{"compound": "orthorhombic Ba₂ZnBi₂(010) grown on tetragonal CuInS₂(101)", "method": "r2SCAN+rVV10 with HSE06 band edges", "valence band lineup (Ba₂ZnBi₂ measured from CuInS₂) [eV]": 1.05, "conduction band lineup (Ba₂ZnBi₂ measured from CuInS₂) [eV]": -0.110}